According to DFT-HSE06, Ga3InN2O3 (space group No. 194) has a cell volume V of 207.2 Å³ and a number of formula units Z of 2.